DFT results

intermetallic Pd₃Pt₁₂Zn (P4/mmm, No. 123) / DFT-r2SCAN / energy above the hull (EAH) 2 meV per atom / crystal binding energy relative to isolated atoms 5.24 eV per atom / density of states at the Fermi level 1.33 per eV per atom / bare Sommerfeld coefficient 50.1 mJ/(mol K²) / ρ 18.78 g/cc / SOC-corrected formation energy -0.117 eV per atom
Ti2Ru4Ga3 (P-3m1) / DFT-r2SCAN / energy above the hull (EAH) 53 meV per atom / crystal binding energy relative to isolated atoms 5.38 eV per atom / density of states at the Fermi level 0.24 per eV per atom / bare Sommerfeld coefficient 5.22 mJ/(mol K²) / ρ 9.32 g/cc